2H-tungsten diselenide, temperature: 600 K by r²SCAN+rVV10 -> lattice thermal conductivity (a) 28 W/(m K), lattice thermal conductivity (b) 28 W/(m K), lattice thermal conductivity (c) 1.1 W/(m K)